Calculated properties

1. Sr₂CuGa₃Sn₄ (P4̄m2): r2SCAN resistivity × MFP, worst axis 98.8 ×10⁻¹⁶ Ω m²